Calculated properties

| Compound | Symmetry | Functional | Result |
|---|---|---|---|
| LiU3O8 (lithium uranium oxide) | Amm2 | r²SCAN+U | avg. on-site spring constant k of Li 60 N/m; avg. on-site spring constant k of U 415 N/m; avg. on-site spring constant k of O 147 N/m |
| KGdW2O8 | C2/c | r²SCAN | avg. on-site spring constant k of K 34 N/m; avg. on-site spring constant k of Gd 209 N/m; avg. on-site spring constant k of W 826 N/m; avg. on-site spring constant k of O 257 N/m |
| Ba3Bi2Te2S4 | R-3m | r²SCAN+rVV10 | avg. on-site spring constant k of Ba 77 N/m; avg. on-site spring constant k of Bi 75 N/m; avg. on-site spring constant k of Te 76 N/m; avg. on-site spring constant k of S 60 N/m |
| RbAuF6 | R-3 | r²SCAN | avg. on-site spring constant k of Rb 30 N/m; avg. on-site spring constant k of Au 1010 N/m; avg. on-site spring constant k of F 159 N/m |
| Zr9S2 (zirconium sulfide) | I41/amd | r²SCAN | avg. on-site spring constant k of Zr 130 N/m; avg. on-site spring constant k of S 149 N/m |
| WTeO6 | R-3 | r²SCAN | avg. on-site spring constant k of W 628 N/m; avg. on-site spring constant k of Te 696 N/m; avg. on-site spring constant k of O 259 N/m |
| skutterudite rhodium triphosphide | - | r²SCAN | avg. on-site spring constant k of Rh 319 N/m; avg. on-site spring constant k of P 235 N/m |
| ZnHfN2 (zinc hafnium nitride) | P3m1 | r²SCAN | avg. on-site spring constant k of Zn 133 N/m; avg. on-site spring constant k of Hf 297 N/m; avg. on-site spring constant k of N 230 N/m |
| YCu4Al8 | I4/mmm | r²SCAN | avg. on-site spring constant k of Y 129 N/m; avg. on-site spring constant k of Cu 97 N/m; avg. on-site spring constant k of Al 118 N/m |
| Mn3ZnC (manganese zinc carbide) | Pm-3m | r²SCAN | avg. on-site spring constant k of Mn 164 N/m; avg. on-site spring constant k of Zn 74 N/m; avg. on-site spring constant k of C 273 N/m |
| ordered CdTe0.8S0.2 | R3m | r²SCAN+rVV10 | avg. on-site spring constant k of Cd 80 N/m; avg. on-site spring constant k of Te 111 N/m; avg. on-site spring constant k of S 88 N/m |
| Bi3TeS2 | P-3m1 | r²SCAN+rVV10 | avg. on-site spring constant k of Bi 88 N/m; avg. on-site spring constant k of Te 81 N/m; avg. on-site spring constant k of S 62 N/m |
| SrAg(SeO3)2 | C2/c | r²SCAN | avg. on-site spring constant k of Ag 200 N/m; avg. on-site spring constant k of Sr 90 N/m; avg. on-site spring constant k of Se 547 N/m; avg. on-site spring constant k of O 215 N/m |
| Li2Ti3O7 | P21/m | r²SCAN | avg. on-site spring constant k of Li 59 N/m; avg. on-site spring constant k of Ti 405 N/m; avg. on-site spring constant k of O 222 N/m |
| ZnMn3F8 (zinc manganese fluoride) | C222 | r²SCAN+U | avg. on-site spring constant k of Zn 180 N/m; avg. on-site spring constant k of Mn 163 N/m; avg. on-site spring constant k of F 96 N/m |
| intermetallic Fe3Co | P4/mmm | r²SCAN | avg. on-site spring constant k of Fe 194 N/m; avg. on-site spring constant k of Co 191 N/m |
| CoVO3 | P-1 | r²SCAN+U | avg. on-site spring constant k of Co 170 N/m; avg. on-site spring constant k of V 371 N/m; avg. on-site spring constant k of O 211 N/m |
| CuZnV2O7 | C2 | r²SCAN | avg. on-site spring constant k of Cu 192 N/m; avg. on-site spring constant k of Zn 153 N/m; avg. on-site spring constant k of V 755 N/m; avg. on-site spring constant k of O 249 N/m |
| SrBiO3 (strontium bismuth oxide) | R3 | r²SCAN | avg. on-site spring constant k of Sr 120 N/m; avg. on-site spring constant k of Bi 303 N/m; avg. on-site spring constant k of O 131 N/m |
| Sr2ZnSi2O7 | P-421m | r²SCAN | avg. on-site spring constant k of Sr 111 N/m; avg. on-site spring constant k of Zn 201 N/m; avg. on-site spring constant k of Si 748 N/m; avg. on-site spring constant k of O 292 N/m |
| γ-MnO2 | C2/m | r²SCAN+U | avg. on-site spring constant k of Mn 446 N/m; avg. on-site spring constant k of O 263 N/m |
| strontium monouranate | R-3m | r²SCAN | avg. on-site spring constant k of Sr 138 N/m; avg. on-site spring constant k of U 522 N/m; avg. on-site spring constant k of O 174 N/m |
| Cs3Sr2USe6 (cesium strontium uranium selenide) | C2/m | r²SCAN+rVV10 | avg. on-site spring constant k of Cs 31 N/m; avg. on-site spring constant k of Sr 77 N/m; avg. on-site spring constant k of U 221 N/m; avg. on-site spring constant k of Se 75 N/m |
| Rb3VO(CO3)(O2)2 | Cm | r²SCAN | avg. on-site spring constant k of Rb 40 N/m; avg. on-site spring constant k of V 708 N/m; avg. on-site spring constant k of C 891 N/m; avg. on-site spring constant k of O 298 N/m |
| BaY2MgO5 (barium yttrium magnesium oxide) | Immm | r²SCAN | avg. on-site spring constant k of Ba 89 N/m; avg. on-site spring constant k of Y 246 N/m; avg. on-site spring constant k of Mg 237 N/m; avg. on-site spring constant k of O 156 N/m |
| CuInZrSe3 (copper indium zirconium selenide) | Cmcm | r²SCAN | avg. on-site spring constant k of Cu 72 N/m; avg. on-site spring constant k of In 15 N/m; avg. on-site spring constant k of Zr 116 N/m; avg. on-site spring constant k of Se 104 N/m |
| Y2CuInS4 | Cmcm | r²SCAN | avg. on-site spring constant k of Y 128 N/m; avg. on-site spring constant k of Cu 62 N/m; avg. on-site spring constant k of In 21 N/m; avg. on-site spring constant k of S 104 N/m |
| PrCu3Fe4O12 | Im-3 | r²SCAN+U | avg. on-site spring constant k of Pr 184 N/m; avg. on-site spring constant k of Cu 355 N/m; avg. on-site spring constant k of Fe 228 N/m; avg. on-site spring constant k of O 201 N/m |
| SnP2S6 | R3 | r²SCAN+rVV10 | avg. on-site spring constant k of Sn 161 N/m; avg. on-site spring constant k of P 369 N/m; avg. on-site spring constant k of S 154 N/m |
| Zr5CuSb3 (zirconium copper antimonide) | P63/mcm | r²SCAN | avg. on-site spring constant k of Zr 150 N/m; avg. on-site spring constant k of Cu 84 N/m; avg. on-site spring constant k of Sb 152 N/m |
| RbGdO2 (rubidium gadolinium oxide) | R-3m | r²SCAN | avg. on-site spring constant k of Rb 50 N/m; avg. on-site spring constant k of Gd 210 N/m; avg. on-site spring constant k of O 113 N/m |
| K3Y(BO3)2 | Pnnm | r²SCAN | avg. on-site spring constant k of K 52 N/m; avg. on-site spring constant k of Y 249 N/m; avg. on-site spring constant k of B 595 N/m; avg. on-site spring constant k of O 288 N/m |